First-principles data

formula	space group	functional	result
GaPd$_{2}$Mg$_{2}$Sc$_{5}$	P4/mbm, No. 127	r2SCAN meta-GGA	hull distance 43 meV per atom; E$_{coh}$ 3.97 eV/atom; density of states at the Fermi level 0.79 per eV per atom; unrenormalised electronic heat capacity coefficient 18.7 mJ/(mol K²); mass density 4.33 g/cm³
NpCuSrSe$_{4}$	P2$_{1}$/m, No. 11	r2SCAN meta-GGA	hull distance 21 meV per atom; E$_{coh}$ 4.32 eV/atom; density of states at the Fermi level 0.40 per eV per atom; unrenormalised electronic heat capacity coefficient 6.65 mJ/(mol K²); mass density 6.77 g/cm³; formation energy with SOC -1.421 eV/atom
InZn$_{2}$CoMg$_{2}$	C2/m, No. 12	PBEsol+DMFT	electronic specific heat coefficient C$_{el}$/T 9.492 mJ/(mol K²)
Rh$_{3}$Sc$_{2}$Ge$_{5}$	Cmc2$_{1}$, No. 36	r2SCAN meta-GGA	hull distance 43 meV per atom; E$_{coh}$ 5.10 eV/atom; density of states at the Fermi level 0.35 per eV per atom; unrenormalised electronic heat capacity coefficient 8.3 mJ/(mol K²); mass density 7.70 g/cm³